Calculated properties

Calculations on K5CuO2Te [P4/mmm, #123] with PBEsol (remark: doubtful) yield a harmonic mean of the directional hole effective masses of 2.699 m_e. With HSE06, we obtain for BaSiSe3 [C2/m, #12] (remark: doubtful) a harmonic mean of the directional hole effective masses of 1.043 m_e. With PBEsol, we obtain for CsTaO3 (caesium tantalate) [Pm-3m, #221] (remark: doubtful) a harmonic mean of the directional hole effective masses of 0.580 m_e. Calculations on MgZn5S4Se2 [P3m1, #156] (at a pressure of 3 GPa) with r2SCAN+D4 yield a harmonic mean of the directional hole effective masses of 0.458 m_e. Calculations on C10H11NTe [P-1, #2] with LDA yield a harmonic mean of the directional hole effective masses of 3.210 m_e. With GLLB-SC, we obtain for Ge2SSe [Pmc21, #26] (remark: doubtful) a harmonic mean of the directional hole effective masses of 1.642 m_e. With PBEsol, we obtain for SrAgAsS4 [I-4, #82] (remark: doubtful: it relaxed to a cell whose proportions differ from the given one's by over 8%) a harmonic mean of the directional hole effective masses of 5.022 m_e. Calculations on MgPbSn2Te4 [P2/m, #10] with AK13 (remark: doubtful) yield a harmonic mean of the directional hole effective masses of 0.079 m_e. With PBEsol, we obtain for LiBa2AgSb2 [P-6m2, #187] a harmonic mean of the directional hole effective masses of 0.106 m_e, a Voigt–Reuss–Hill shear modulus of 27.48 GPa, a Hill Young's modulus E_H of 66.96 GPa, a C11 of 89.77 GPa and a C12 of 24.06 GPa. With PBEsol, we obtain for LiLu2NbO6 [P21/c, #14] ((010) in-plane biaxial strain of +0.8%) (remark: doubtful) a harmonic mean of the directional hole effective masses of 2.213 m_e. Calculations on SrCaMo2O8 [I-4] (1 + 1 superlattice) with MS-PBEl (remark: doubtful) yield a harmonic mean of the directional hole effective masses of 2.400 m_e. Calculations on K2HfH6 [P-62m, #189] with PBEsol yield a harmonic mean of the directional hole effective masses of 2.561 m_e, a Voigt–Reuss–Hill shear modulus of 24.98 GPa, a Hill Young's modulus E_H of 61.87 GPa, a C11 of 70.21 GPa and a C12 of 23.95 GPa. With LDA, we obtain for InGaSSe [C2/m, #12] a harmonic mean of the directional hole effective masses of 0.401 m_e. With r2SCAN, we obtain for Ag3SeF [R3, #146] a harmonic mean of the directional hole effective masses of 0.804 m_e. With LDA, we obtain for Ag2InBSe4 [I-4, #82] a harmonic mean of the directional hole effective masses of 0.585 m_e. With r2SCAN, we obtain for Ca2Cu2Cr2TeS5 [Pm, #6] (remark: doubtful) a harmonic mean of the directional hole effective masses of 1.038 m_e. With r2SCAN+rVV10, we obtain for GaNBr [C2/m, #12] a harmonic mean of the directional hole effective masses of 0.662 m_e. Calculations on Y2ScInN4 [Pmmm, #47] with r2SCAN+SOC yield a harmonic mean of the directional hole effective masses of 0.425 m_e. With LDA, we obtain for monoclinic ZrO2 [P21/c] (+3% shear strain between [010] and [100]) (remark: doubtful) a harmonic mean of the directional hole effective masses of 2.627 m_e. With PBEsol, we obtain for MgCd2HgS4 [I-42m, #121] (uniaxial strain ε = +0.8% along [100]) a harmonic mean of the directional hole effective masses of 0.377 m_e, a median energy of optical transitions of 5.396 eV, a total energy per atom referenced to zero strain of 0.115 meV atom⁻¹ and a tension-positive uniaxial stress of 0.218 GPa. With AM05, we obtain for Ba6Bi3IBr2 [C2/m] a harmonic mean of the directional hole effective masses of 0.471 m_e. With BLYP, we obtain for LiScNiSi [F-43m] a harmonic mean of the directional hole effective masses of 0.412 m_e, a Voigt–Reuss–Hill shear modulus of 59.98 GPa, a Hill Young's modulus E_H of 150.9 GPa, a C11 of 167.0 GPa and a C12 of 72.52 GPa. Calculations on CaTlTeI [R3m] with r2SCAN+rVV10 yield a harmonic mean of the directional hole effective masses of 0.466 m_e. Calculations on Sr3CaS2O2 [Cmmm, #65] with r2SCAN+D3(BJ)-ATM yield a harmonic mean of the directional hole effective masses of 0.894 m_e and a highest zone-center phonon frequency of the computed cell of 342.8 1/cm. With BLYP, we obtain for Ba2AuO2Br [R-3m, #166] (remark: doubtful) a harmonic mean of the directional hole effective masses of 5.103 m_e. Calculations on Al4Se3S [P3m1, #156] with LDA yield a harmonic mean of the directional hole effective masses of 0.475 m_e. Calculations on Pb3SnTi2O9 [P4/mmm] (at 1.5 GPa) with r2SCAN (remark: doubtful) yield a harmonic mean of the directional hole effective masses of 0.505 m_e. With r2SCAN, we obtain for LiSr2CuO4 [P4/mmm, #123] a harmonic mean of the directional hole effective masses of 1.019 m_e. With r2SCAN+D3(BJ), we obtain for CBr3F3Ge [C2/m, #12] (at a pressure of 4 GPa) (remark: doubtful) a harmonic mean of the directional hole effective masses of 2.171 m_e. Calculations on KNa2CdH5 [Immm, #71] with TASK yield a harmonic mean of the directional hole effective masses of 0.604 m_e. Calculations on MgIn2O4 (magnesium indate) [Cmce, #64] with PBEsol yield a harmonic mean of the directional hole effective masses of 0.466 m_e. Calculations on HgZn3Se3Te [R3m, #160] with mBEEF yield a harmonic mean of the directional hole effective masses of 0.206 m_e.